DFT-r2SCAN run on AuMg₂As (space group Amm2, No. 38) finished: B0 = 74 GPa
r2SCAN+rVV10 with HSE06 band edges run on HfN(100)/GaAs(110) (remark: this method failed a lab check: a barrier's change between two metals on one substrate) finished: barrier height ΦBn = 1.21 eV, barrier height ΦBp = 0.10 eV
vdW-DF-cx run on La₂Rb₂S₃ (space group R3̄m, No. 166) finished: theoretical band gap = 0.00 eV
DFT-r2SCAN run on Ni₇VAs₂ (space group I4/mmm, No. 139) finished: number of electrons in occupied 4p states per As atom = 3.9, normalized first moment of the occupied As 4p projected density of states about EF = -5.32 eV